Simulation summary

When Rb₂MnF₅ (rubidium manganese fluoride) [P4/mmm] is calculated with rSCAN (remark: not the ground state), the total magnetic moment per formula unit is 4.0 μB.